Ca$_2$MgTeS$_2$ (#15)
functional: GGA-PBEsol
volume of the unit cell: 569.8 Å³
number of formula units Z: 4

Na$_8$OF$_3$ (#166)
functional: GGA-PBE
volume of the unit cell (hexagonal axes, 36 atoms): 751.3 Å³